Task: estimate the r2SCAN with HSE06 band edges result for the V_Si defect in monoclinic Be2Si2As3P (No. 5) (in the growth regime where the defect forms most readily) (remark: further charges may be stable).
Answer: formation energy E_f of the defect with charge +1 for a Fermi level at the top of the valence band 1.83 eV, formation energy E_f of the defect with charge 0 for a Fermi level at the top of the valence band 2.45 eV, formation energy E_f of the defect with charge -1 for a Fermi level at the top of the valence band 3.93 eV, formation energy E_f of the defect with charge -2 for a Fermi level at the top of the valence band 5.28 eV, formation energy E_f of the defect with charge -3 for a Fermi level at the top of the valence band 6.95 eV and formation energy E_f of the defect with charge -4 for a Fermi level at the top of the valence band 9.10 eV

Q: What does r2SCAN give for orthorhombic Ce4O4S3 (No. 55) (temperature: 300 K)?
A: The frequency at which the normalised accumulated lattice thermal conductivity for 100 nm crystallites reaches 50% is 56 cm^-1 and the frequency at which the normalised accumulated lattice thermal conductivity for 100 nm crystallites reaches 90% is 165 cm^-1.

Task: estimate the r2SCAN+U result for orthorhombic Fe2SiO4 (No. 62) (temperature: 600 K).
Answer: 50% quantile of the κ_L-weighted phonon frequency distribution 75 cm^-1 and 90% quantile of the κ_L-weighted phonon frequency distribution 277 cm^-1

Q: What does r2SCAN give for orthorhombic AlGa2Ag3 (No. 59)?
A: The ρλ along the worst axis is 15.2 ×10⁻¹⁶ Ω m².

Task: estimate the r2SCAN+rVV10 result for KAlTe2 (I4/mcm) (at 300 K).
Answer: κ_lat (a axis) 1.2 W/(m·K), κ_lat (b axis) 1.2 W/(m·K) and lattice part of the thermal conductivity along c 4.7 W/(m·K)

Task: estimate the r2SCAN+rVV10 shifted to the HSE06 gap result for rhombohedral In4CdP4S (No. 160).
Answer: long-wavelength limit of the optical refractive index n_∞ 2.89, ε_∞ 8.38, RI at 589 nm 3.24, optical birefringence (λ → ∞) 0.019, Δn(589 nm) 0.017 and threshold energy for direct absorption of 1 per micrometer 1.42 eV

Q: What does LDA give for β-Ta2N ((0001) biaxial strain, ε = -1.5%)?
A: The density of states within about 0.2 eV of the Fermi energy is 0.341 states/eV per atom and the average of the two in-plane principal stresses (tension taken as positive) is -7.834 GPa.

Q: What does r2SCAN give for trigonal PaCd2Cs3O6 (No. 164)?
A: The magnitude of C_Q(O) is 3.51 MHz and the highest O NQR frequency is 1.04 MHz.

Task: estimate the r2SCAN result for hexagonal MgY2C (No. 194).
Answer: elastic stiffness constant C11 122 GPa, elastic stiffness constant C12 40.2 GPa, elastic stiffness constant C13 17.2 GPa, elastic stiffness constant C33 99.8 GPa and elastic stiffness constant C44 15.8 GPa

Q: What does r2SCAN+rVV10 give for amorphous Si0.31Al0.29B0.29La0.11O0.694N0.641 (remark: a learned potential made the glass)?
A: The optical dielectric constant is 3.44 and the ε_s is 9.05.

Task: estimate the r2SCAN+rVV10 result for C2/c ZnSiO3(110) on P42/mnm TiO2(100), fit 2.
Answer: W_sep 0.978 J/m^2, shortest nearest-neighbour distance across the interface 1.83 angstrom and dipole potential step across the interface 0.320 eV

Task: estimate the r2SCAN result for triclinic GaIn2Au5 (No. 1).
Answer: ρλ along the worst axis 14.7 ×10⁻¹⁶ Ω m²